We ran the study of a defect in DD-RSH-CAM (with r2SCAN+rVV10's lattice and size correction) on a H interstitial in SrBiTiO3F3 (Pc) and found that its defect's acceptor level by DD-RSH-CAM, above the valence-band top is 5.85 eV.
We ran the study of a defect in DD-RSH-CAM (with r2SCAN's lattice and size correction) on Cu on Cd's site in MgCdSi2P4 (I-4) and found that its defect's acceptor level by DD-RSH-CAM, above the valence-band top is 1.10 eV and its defect's deepest level by DD-RSH-CAM, from the nearer band edge is 1.10 eV.